First-principles data

According to GGA-PBEsol, orthorhombic FePt₅ (Cmmm) has a unit cell volume (12 atoms) of 174.8 Å³.

According to PET-OMAD-S+D3(BJ) (machine-learned potential), Li2GaAlSe4 (I-42m) has a unit cell volume of 347.7 Å³, a number of formula units Z of 2 and a volume per atom of 21.73 Å³.

At the EAM (force field) level, orthorhombic CoPtNi (Imm2) shows a conventional cell volume (Z = 2) of 71.97 Å³.

According to GGA-PBEsol, hexagonal Nb₅Ga₃C (P6₃/mcm) has a conventional cell volume (Z = 2) of 271.3 Å³.

At the GGA-PBE level, orthorhombic InAuSn₈ (C222) shows a volume of the conventional unit cell (Z = 2) of 550.5 Å³.

At the LDA level, orthorhombic CdHg₂Se₃ (Cmc2₁) shows a cell volume V (Z = 4) of 664.1 Å³.

According to SCAN, tetragonal RuCoSi₂ (P4/mmm) has a conventional cell volume (4 atoms) of 44.97 Å³.

According to MACE-MPA-0 (machine-learned potential), Ti2TaVGe2 (Immm) has a unit cell volume (Z = 2) of 192.8 Å³ and a volume per atom of 16.07 Å³.

At the r²SCAN level, BaSrBiF (P4/nmm) shows a unit cell volume of 264.7 Å³ and a number of formula units Z of 2.

According to MACE-MPA-0 (machine-learned potential), tetragonal InNaO (P4/mmm) has a conventional cell volume of 50.21 Å³, a number of atoms in the cell of 3 and a volume per atom of 16.74 Å³.

At the Stillinger-Weber (force field) level, CdHg2SeTe2 (P3m1) shows a unit cell volume (6 atoms) of 191.2 Å³.

At the r²SCAN level, monoclinic GdAgP₄O₁₂ (P2₁/c) shows a cell volume V (Z = 4) of 932.4 Å³ and a volume per atom of 12.95 Å³.

At the GFN1-xTB (tight binding) level, rutile TiO2 (P42/mnm) shows a volume of the conventional unit cell (6 atoms) of 55.58 Å³.

At the HSE level, WAl4 (Cm) shows a unit cell volume (Z = 6) of 477.0 Å³ and a volume per atom of 15.90 Å³.

At the GGA-PBEsol level, cubic BaSrY₄O₈ (F4̄3m) shows a conventional cell volume of 941.4 Å³ and a number of atoms in the cell of 56.

At the r²SCAN+U level, cubic PbVF₆ (Fm3̄m) shows a cell volume of 633.3 Å³, a number of atoms in the cell of 32 and a volume per atom of 19.79 Å³.